Q: What does BLYP give for IrPtNi3Al5 (#99) (-1.2% biaxial strain in the (001) plane)?
A: The density of states within about 0.2 eV of the Fermi level is 0.331 states/eV per atom.

Q: What does HISS give for La2Fe3 (#164)?
A: The density of states within about 0.2 eV of the Fermi level is 0.664 states/eV per atom, the spin polarisation near the Fermi level is -32.18 % and the largest spin moment on one atom is 2.788 μB.

Task: estimate the LDA result for TiV2S4Se2 (P-3m1).
Answer: density of states within about 0.2 eV of the Fermi level 0.527 states/eV per atom, spin polarisation near the Fermi level 6.82 % and largest spin moment on one atom 0.633 μB

Q: What does r2SCAN-L give for MgSc4Ag (#123)?
A: The density of states within about 0.2 eV of the Fermi level is 1.764 states/eV per atom.

Task: estimate the HLE17 result for Ta2Co2Ir3Rh (#69).
Answer: density of states within about 0.2 eV of the Fermi level 0.663 states/eV per atom

Task: estimate the r²SCAN result for SrCuPtGa2 (#119).
Answer: density of states within about 0.2 eV of the Fermi level 0.470 states/eV per atom, Drude plasma energy (mean over directions) 5.519 eV, Drude plasma energy (in the basal plane) 5.808 eV, Drude plasma energy (along c) 4.891 eV, resistivity times mean free path, ρλ (mean over directions) 11.96 10⁻¹⁶ Ω m² and resistivity times mean free path, ρλ (in the basal plane) 10.23 10⁻¹⁶ Ω m²

Task: estimate the MS-PBEl result for ZrZnCu (#187) (on the lattice of ZrAuCu).
Answer: density of states within about 0.2 eV of the Fermi level 0.647 states/eV per atom and mean Fermi velocity 4.323 10⁵ m/s

Task: estimate the optB88-vdW result for a (110)-oriented Ti2MoSb surface (#123) (12.0 Å film).
Answer: density of states within about 0.2 eV of the Fermi level 0.872 states/eV per atom

Task: estimate the PBEsol result for ScAlSi (#63).
Answer: density of states within about 0.2 eV of the Fermi level 0.319 states/eV per atom, shear modulus (Hill average) 72.59 GPa, Young's modulus (Hill average) 176.4 GPa, Drude plasma energy (mean over directions) 4.069 eV, resistivity times mean free path, ρλ (mean over directions) 17.85 10⁻¹⁶ Ω m² and Poisson's ratio (Hill average) 0.215

Task: estimate the WC result for HfAgGe2 (#129).
Answer: density of states within about 0.2 eV of the Fermi level 0.410 states/eV per atom

Q: What does r2SCAN-L give for Nb2TaMo6 (#12) (-3% uniaxial strain along [100])?
A: The density of states within about 0.2 eV of the Fermi level is 0.516 states/eV per atom.

Task: estimate the N12 result for Mo4N3 (I4/mmm) (on the lattice of Ti4N3).
Answer: density of states within about 0.2 eV of the Fermi level 0.839 states/eV per atom

Task: estimate the v2-sregTM result for Hf4VMoN4 (#8).
Answer: density of states within about 0.2 eV of the Fermi level 0.407 states/eV per atom

Q: What does optPBE-vdW give for a (010)-oriented BaPd2Ga surface (#59) (13.9 Å film)?
A: The density of states within about 0.2 eV of the Fermi level is 0.487 states/eV per atom.

Task: estimate the HISS result for LuAgO (#129).
Answer: density of states within about 0.2 eV of the Fermi level 0.156 states/eV per atom, shear modulus (Hill average) 29.42 GPa, Young's modulus (Hill average) 78.10 GPa, elastic constant C11 127.6 GPa, elastic constant C12 78.63 GPa and elastic constant C13 40.51 GPa

Task: estimate the rMS-RPBEl result for W5Rh (#123).
Answer: density of states within about 0.2 eV of the Fermi level 1.036 states/eV per atom